Computed values

CaPt5As2 (Immm) by r²SCAN → imaginary part of the interband dielectric function at 3 eV 11, imaginary part of the interband dielectric function at 5 eV 7.1
Nb<sub>2</sub>InS<sub>4</sub> (Imm2) by r²SCAN → imaginary part of the interband dielectric function at 3 eV 13, imaginary part of the interband dielectric function at 5 eV 12
Al<sub>3</sub>Zr<sub>5</sub>C (P6<sub>3</sub>/mcm) by r²SCAN → imaginary part of the interband dielectric function at 0.5 eV 43, imaginary part of the interband dielectric function at 0.75 eV 38, imaginary part of the interband dielectric function at 1 eV 24, imaginary part of the interband dielectric function at 1.25 eV 28, imaginary part of the interband dielectric function at 1.5 eV 28, imaginary part of the interband dielectric function at 2 eV 19
Mo<sub>3</sub>W<sub>2</sub>Nb<sub>2</sub> (C2/m) by r²SCAN → imaginary part of the interband dielectric function at 0.5 eV 60, imaginary part of the interband dielectric function at 0.75 eV 36, imaginary part of the interband dielectric function at 1 eV 36, imaginary part of the interband dielectric function at 1.25 eV 34, imaginary part of the interband dielectric function at 1.5 eV 30, imaginary part of the interband dielectric function at 2 eV 25
Sn<sub>2</sub>PtBaSi (I4mm) by r²SCAN → imaginary part of the interband dielectric function at 3 eV 16, imaginary part of the interband dielectric function at 5 eV 6.4
Al<sub>4</sub>GaZn<sub>3</sub>Ba<sub>2</sub> (P-4m2) by r²SCAN → imaginary part of the interband dielectric function at 0.5 eV 46, imaginary part of the interband dielectric function at 0.75 eV 27, imaginary part of the interband dielectric function at 1 eV 19, imaginary part of the interband dielectric function at 1.25 eV 14, imaginary part of the interband dielectric function at 1.5 eV 18, imaginary part of the interband dielectric function at 2 eV 21
Al<sub>6</sub>Co<sub>5</sub>Li (Cmmm) by r²SCAN → imaginary part of the interband dielectric function at 3 eV 7.5, imaginary part of the interband dielectric function at 5 eV 10
Ni<sub>2</sub>Sc<sub>3</sub>Y (C2/m) by r²SCAN → imaginary part of the interband dielectric function at 0.5 eV 59, imaginary part of the interband dielectric function at 0.75 eV 48, imaginary part of the interband dielectric function at 1 eV 41, imaginary part of the interband dielectric function at 1.25 eV 28, imaginary part of the interband dielectric function at 1.5 eV 19, imaginary part of the interband dielectric function at 2 eV 15
NbTa<sub>2</sub>ScC<sub>4</sub> (P2/m) by r²SCAN → imaginary part of the interband dielectric function at 0.5 eV 58, imaginary part of the interband dielectric function at 0.75 eV 19, imaginary part of the interband dielectric function at 1 eV 11, imaginary part of the interband dielectric function at 1.25 eV 8.9, imaginary part of the interband dielectric function at 1.5 eV 7.3, imaginary part of the interband dielectric function at 2 eV 6.9
InNi<sub>4</sub>Y<sub>2</sub>Ge<sub>3</sub> (P-4m2) by r²SCAN → imaginary part of the interband dielectric function at 0.5 eV 64, imaginary part of the interband dielectric function at 0.75 eV 33, imaginary part of the interband dielectric function at 1 eV 20, imaginary part of the interband dielectric function at 1.25 eV 15, imaginary part of the interband dielectric function at 1.5 eV 12, imaginary part of the interband dielectric function at 2 eV 13
InZnPd<sub>6</sub> (P4/mmm) by r²SCAN → imaginary part of the interband dielectric function at 0.5 eV 59, imaginary part of the interband dielectric function at 0.75 eV 48, imaginary part of the interband dielectric function at 1 eV 25, imaginary part of the interband dielectric function at 1.25 eV 17, imaginary part of the interband dielectric function at 1.5 eV 22, imaginary part of the interband dielectric function at 2 eV 22
Ga<sub>5</sub>Ag<sub>2</sub>Ca (Immm) by r²SCAN → imaginary part of the interband dielectric function at 0.5 eV 71, imaginary part of the interband dielectric function at 0.75 eV 42, imaginary part of the interband dielectric function at 1 eV 50, imaginary part of the interband dielectric function at 1.25 eV 52, imaginary part of the interband dielectric function at 1.5 eV 45, imaginary part of the interband dielectric function at 2 eV 31
InIr<sub>8</sub> (I4/mmm) by r²SCAN → imaginary part of the interband dielectric function at 3 eV 21, imaginary part of the interband dielectric function at 5 eV 7.1
Zn<sub>4</sub>PdCa (F-43m) by r²SCAN → imaginary part of the interband dielectric function at 3 eV 12, imaginary part of the interband dielectric function at 5 eV 6.1
Rh<sub>5</sub>ZrSc<sub>2</sub>Ge<sub>2</sub> (P4/mbm) by r²SCAN → imaginary part of the interband dielectric function at 0.5 eV 55, imaginary part of the interband dielectric function at 0.75 eV 46, imaginary part of the interband dielectric function at 1 eV 35, imaginary part of the interband dielectric function at 1.25 eV 26, imaginary part of the interband dielectric function at 1.5 eV 20, imaginary part of the interband dielectric function at 2 eV 17
Ni<sub>9</sub>Ti<sub>2</sub>Ge (P4/mmm) by r²SCAN → imaginary part of the interband dielectric function at 3 eV 18, imaginary part of the interband dielectric function at 5 eV 7.5
Ni<sub>4</sub>Co<sub>2</sub>Zr (I4/mmm) by r²SCAN → imaginary part of the interband dielectric function at 0.5 eV 104, imaginary part of the interband dielectric function at 0.75 eV 78, imaginary part of the interband dielectric function at 1 eV 56, imaginary part of the interband dielectric function at 1.25 eV 45, imaginary part of the interband dielectric function at 1.5 eV 34, imaginary part of the interband dielectric function at 2 eV 27
AgCu<sub>2</sub>Ca<sub>5</sub> (I4/mcm) by r²SCAN → imaginary part of the interband dielectric function at 0.5 eV 68, imaginary part of the interband dielectric function at 0.75 eV 56, imaginary part of the interband dielectric function at 1 eV 37, imaginary part of the interband dielectric function at 1.25 eV 23, imaginary part of the interband dielectric function at 1.5 eV 14, imaginary part of the interband dielectric function at 2 eV 6.7
Sr2MgCu4Si3 (P-4m2) by r²SCAN → imaginary part of the interband dielectric function at 0.5 eV 52, imaginary part of the interband dielectric function at 0.75 eV 33, imaginary part of the interband dielectric function at 1 eV 24, imaginary part of the interband dielectric function at 1.25 eV 17, imaginary part of the interband dielectric function at 1.5 eV 16, imaginary part of the interband dielectric function at 2 eV 9.2
GaRhHf<sub>4</sub> (I422) by r²SCAN → imaginary part of the interband dielectric function at 0.5 eV 110, imaginary part of the interband dielectric function at 0.75 eV 91, imaginary part of the interband dielectric function at 1 eV 60, imaginary part of the interband dielectric function at 1.25 eV 42, imaginary part of the interband dielectric function at 1.5 eV 31, imaginary part of the interband dielectric function at 2 eV 16
InCu<sub>2</sub>Ca<sub>5</sub> (I4/mcm) by r²SCAN → imaginary part of the interband dielectric function at 0.5 eV 73, imaginary part of the interband dielectric function at 0.75 eV 41, imaginary part of the interband dielectric function at 1 eV 35, imaginary part of the interband dielectric function at 1.25 eV 27, imaginary part of the interband dielectric function at 1.5 eV 18, imaginary part of the interband dielectric function at 2 eV 9.9
Ag<sub>3</sub>F (P2<sub>1</sub>/m) by r²SCAN → imaginary part of the interband dielectric function at 0.5 eV 8.6, imaginary part of the interband dielectric function at 0.75 eV 9.7, imaginary part of the interband dielectric function at 1 eV 13, imaginary part of the interband dielectric function at 1.25 eV 18, imaginary part of the interband dielectric function at 1.5 eV 12, imaginary part of the interband dielectric function at 2 eV 6.7
CoSc<sub>2</sub>Si<sub>3</sub> (Cm) by r²SCAN → imaginary part of the interband dielectric function at 3 eV 15, imaginary part of the interband dielectric function at 5 eV 12
Mg<sub>2</sub>ScLa (P4/mmm) by r²SCAN → imaginary part of the interband dielectric function at 3 eV 6.6, imaginary part of the interband dielectric function at 5 eV 6.2